Computed values

formula  symmetry  functional  result
CsLi2Br3  No. 115  HSE  volume of the unit cell 182.1 Å³; number of formula units Z 1
A15 Zr3Sn  -  r²SCAN  unit cell volume (Z = 2) 179.1 Å³; volume per atom 22.39 Å³
Rb5H3Cl2  No. 12  r²SCAN+D4  unit cell volume (20 atoms) 606.2 Å³
Rb2TlP  No. 38  r²SCAN  unit cell volume (8 atoms) 304.7 Å³
TaW  Fd-3m  EAM (force field)  unit cell volume 268.2 Å³; number of atoms in the cell 16
SrAl2S2Se2  Cccm  PBEsol+D3(BJ)  cell volume V 660.4 Å³; number of formula units Z 4
GdIr2  Fd-3m  optB88-vdW  cell volume V (Z = 8) 440.6 Å³
RbBa4Zr4N8F  No. 129  r²SCAN  unit cell volume (Z = 2) 681.8 Å³; volume per atom 18.94 Å³
Ba7Cr(BO3)6  No. 2  r²SCAN+U  unit-cell volume (Z = 1) 466.6 Å³
In12Sn5Te12  I-43m  r²SCAN+rVV10  unit cell volume 2087 Å³; number of atoms in the cell 58; volume per atom 35.98 Å³
Al  -  LDA  volume of the conventional unit cell 63.20 Å³; number of atoms in the cell 4
Li3CeSb2  P-3m1  GGA-PBEsol  volume of the conventional unit cell (6 atoms) 129.1 Å³
Ga2AlBAs4  No. 111  HSE  volume of the conventional unit cell 162.2 Å³; number of atoms in the cell 8
cubic BAs  -  GGA-PBEsol  unit-cell volume (Z = 4) 108.4 Å³; volume per atom 13.55 Å³
TiNi2In  No. 225  TM  unit cell volume (16 atoms) 221.5 Å³
Al2B  P-3m1  LDA  unit cell volume (Z = 2) 73.59 Å³
TmYPd  Pnma  r²SCAN  volume of the conventional unit cell (Z = 4) 295.6 Å³
L10 NiCu  -  EAM (force field)  cell volume 22.68 Å³; number of formula units Z 1
WVC2  Amm2  r²SCAN  cell volume (16 atoms) 157.5 Å³
wurtzite LiI  -  PBE+SOC  unit-cell volume (Z = 2) 138.1 Å³
wurtzite CuCl  -  MACE-MPA-0 (machine-learned potential)  conventional cell volume 80.26 Å³; number of atoms in the cell 4
orthorhombic MnP  Pnma  r²SCAN  conventional cell volume 98.72 Å³; number of atoms in the cell 8
Ta4CoAl  No. 124  r²SCAN+rVV10  unit cell volume 194.7 Å³; number of atoms in the cell 12
Zn2SiO4  I-42d  vdW-DF-cx  volume of the conventional unit cell 317.5 Å³; number of atoms in the cell 28